Formula & Symmetry & System & Method & Remark & Result \\
\hline
CrTeS & No. 156 & - & r²SCAN+rVV10 & - & zz component of the S electric-field-gradient tensor in its principal axis system -2.45 ×10²¹ V/m²; asymmetry parameter of the electric field gradient at S 0.00; modulus of the sulfur nuclear quadrupole coupling e²Qq/h 4.11 MHz; highest zero-field quadrupole resonance frequency of the S nuclei 2.06 MHz \\
RbTlSiSeS2 & No. 12 & - & r²SCAN+rVV10 & - & zz component of the Si electric-field-gradient tensor in its principal axis system -2.53 ×10²¹ V/m²; asymmetry parameter of the electric field gradient at Si 0.96; zz component of the Se electric-field-gradient tensor in its principal axis system 23.8 ×10²¹ V/m²; asymmetry parameter of the electric field gradient at Se 0.15 \\
Ag2TiTeO6 & R3 & - & DFT-r2SCAN & - & mass per unit volume 6.15 g/cc \\
Nb2NiIr & No. 123 & - & DFT-r2SCAN & - & plasma frequency 6.51 eV; √⟨v_F²⟩ 5.58 ×10⁵ m/s; bulk resistivity × electron mean free path 7.07 ×10⁻¹⁶ Ω m²; minimum plasma energy ħω_p 6.40 eV; maximum plasma frequency 6.73 eV; ρλ along the most favorable axis 7.01 ×10⁻¹⁶ Ω m² \\
AgTaWO6 & No. 163 & - & r²SCAN with spin–orbit coupling & - & SOC-induced valence-band spin splitting 0.00 meV; linear-in-k valence-band spin-splitting parameter 0.00 eV Å; conduction-band spin splitting 0.00 meV; conduction-band spin-splitting coefficient α 0.00 eV Å \\
Y2PtAl8 & No. 123 & - & DFT-r2SCAN & - & imaginary part of the interband dielectric function at 0.5 eV 29; imaginary part of the interband dielectric function at 0.75 eV 18; imaginary part of the interband dielectric function at 1 eV 21; imaginary part of the interband dielectric function at 1.25 eV 24; imaginary part of the interband dielectric function at 1.5 eV 26; imaginary part of the interband dielectric function at 2 eV 24 \\
Li3Cu4F12 & No. 204 & - & DFT-r2SCAN & - & zz component of the Li electric-field-gradient tensor in its principal axis system 0.29 ×10²¹ V/m²; asymmetry parameter of the electric field gradient at Li 0.03; modulus of the lithium nuclear quadrupole coupling e²Qq/h 0.279 MHz; highest zero-field quadrupole resonance frequency of the Li nuclei 0.140 MHz; zz component of the Cu electric-field-gradient tensor in its principal axis system -0.60 ×10²¹ V/m²; asymmetry parameter of the electric field gradient at Cu 0.00 \\
Ru5Ni & No. 187 & +3.6% [1-100] uniaxial strain, lateral dimensions fixed & DFT-r2SCAN & - & min. optical phonon freq. at Γ (imag. as negative) 77.88 cm^-1 \\
ZnGa2GeN4 & No. 111 & - & DFT-r2SCAN & - & mass per unit volume 6.12 g/cc; energy above the lowest-energy combination of other phases 30 meV atom⁻¹; cohesive energy Ec 4.24 eV per atom \\
GdCrPoO6 & No. 163 & - & DFT-HSE06 & - & calculated band-gap energy 1.94 eV \\
ZrTeSe4 & No. 10 & - & r²SCAN+rVV10 & - & electron m* (∥ b) 0.27 m0; electron effective mass in a direction tilted 9 degrees from the c axis 0.37 m0; conduction-band effective mass 9° off the bc-plane normal 1.4 m0 \\
AgCuAl2Te2Se2 & C2 & - & r²SCAN+rVV10 & - & shear modulus 22 GPa; Young's modulus E 58 GPa \\
CsRh2O4 & No. 59 & - & DFT-r2SCAN & - & plasma frequency 1.66 eV; √⟨v_F²⟩ 1.82 ×10⁵ m/s; bulk resistivity × electron mean free path 37.1 ×10⁻¹⁶ Ω m²; minimum plasma energy ħω_p 0.16 eV; maximum plasma frequency 2.07 eV; ρλ along the most favorable axis 24.9 ×10⁻¹⁶ Ω m² \\
Cu2InGaS4 & I-4 & - & DFT-PBEsol & - & min. optical phonon freq. at Γ (imag. as negative) 66.74 cm^-1; relative permittivity εr (electronic contribution, averaged over directions) 6.595; mean long-wavelength refractive index 2.568; birefringence (ne − no) -0.040 \\
KAgYCl5 & No. 15 & - & r²SCAN with spin–orbit coupling & - & SOC-induced valence-band spin splitting 0.00 meV; linear-in-k valence-band spin-splitting parameter 0.00 eV Å; conduction-band spin splitting 0.00 meV; conduction-band spin-splitting coefficient α 0.00 eV Å \\
defect chalcopyrite HgGa2Se4 & No. 82 & - & r²SCAN+rVV10 & without LO-TO splitting & highest optical phonon frequency at Γ 261 cm^-1 \\
Cu4TiS4(001) & No. 121 & Cu-terminated, with 2 S beneath, from the bulk band edges & DFT-HSE06 & - & VBM depth below vacuum 6.82 eV \\
V2PdC & No. 194 & - & DFT-r2SCAN & - & zz component of the V electric-field-gradient tensor in its principal axis system 1.19 ×10²¹ V/m²; asymmetry parameter of the electric field gradient at V 0.00; modulus of the vanadium nuclear quadrupole coupling e²Qq/h 1.49 MHz; highest zero-field quadrupole resonance frequency of the V nuclei 0.320 MHz; zz component of the Pd electric-field-gradient tensor in its principal axis system 2.98 ×10²¹ V/m²; asymmetry parameter of the electric field gradient at Pd 0.00 \\
Pb4IF7 & No. 63 & - & DFT-r2SCAN & - & second-order elastic constant C44 16.7 GPa; second-order elastic constant C55 27.6 GPa; second-order elastic constant C66 13.5 GPa \\
SrAgZn & No. 44 & - & DFT-r2SCAN & - & distance between the nearest silver and zinc atoms 2.71 Å; distance between the nearest strontium and zinc atoms 3.24 Å; distance between the nearest strontium and silver atoms 3.27 Å \\
Gd3WB7 & No. 63 & - & DFT-r2SCAN & - & average Gd Bader charge 1.47 e; average W Bader charge 0.89 e; average B Bader charge -0.76 e \\
Y3Cu2B2N3 & No. 139 & - & DFT-r2SCAN & - & imaginary part of the interband dielectric function at 3 eV 9.0; imaginary part of the interband dielectric function at 5 eV 4.4 \\
BaPtP & No. 187 & - & DFT-r2SCAN & - & spectral width of the hyperbolic regime 0.76 eV; mean interband ε″ (800–2500 nm) 11 \\
La3Y2LuO9 & No. 156 & - & DFT-r2SCAN & - & V/N 14.8 Å3/atom \\
MnIr2Co & No. 123 & - & DFT (LDA) & - & net spin moment 0.46 μ_B/atom \\
CdSnF6 & No. 148 & Sn-on-Cd antisite defect (SnCd) & r²SCAN with HSE06 band edges & further charges may be stable & zero-phonon energy for hole capture at a centre of charge 0 3.91 eV; reorganisation energy λ for hole capture by a centre of charge 0 1.74 eV; mean energy of the phonons coupled to hole capture by a centre of charge 0 49 meV; lower bound on the electron–phonon coupling strength (Huang–Rhys S) for hole capture at defect charge 0 35.8; classical activation barrier to radiationless hole capture at a centre of charge 0 0.68 eV; photoluminescence peak energy for radiative recombination of a valence-band hole with the defect in charge state 0 2.17 eV \\
Li2CuP & No. 194 & - & DFT-r2SCAN & - & CIE L* 63; CIELAB a* 1; colour coordinate b* -7; colour coordinate C* (CIELAB) 7 \\
Rb2CaFeF6 & No. 139 & - & r²SCAN+U & - & in-plane electron effective mass m*ab 2.2 m0; me* along c 2.0 m0 \\
Ta2O5 & No. 59 & p-type conduction & HSE06 with spin–orbit coupling & - & absolute Seebeck coefficient S(T = 300 K) at doping level N = 1e+18 cm⁻³ 662 uV/K; absolute Seebeck coefficient S(T = 300 K) at doping level N = 1e+19 cm⁻³ 464 uV/K; absolute Seebeck coefficient S(T = 300 K) at doping level N = 1e+20 cm⁻³ 266 uV/K; absolute Seebeck coefficient S(T = 300 K) at doping level N = 1e+21 cm⁻³ 97 uV/K \\
MgGeP2 & I-42d & P on Ge's site, in the growth that favours it most & r²SCAN with HSE06 band edges & - & formation energy (charge +1, Fermi level at VBM) -0.10 eV; formation energy (charge 0, Fermi level at VBM) 1.65 eV; formation energy (charge -1, Fermi level at VBM) 3.56 eV \\
Ti2Pt2Au2InAl & No. 115 & - & MACE-MPA-0 (machine-learned potential) & - & min. optical phonon freq. at Γ (imag. as negative) 48.47 cm^-1 \\
GdLuO3 & No. 62 & - & DFT-r2SCAN & - & energy above hull (E_hull) 46 meV atom⁻¹; cohesive energy Ec 7.12 eV per atom; mass per unit volume 9.19 g/cc \\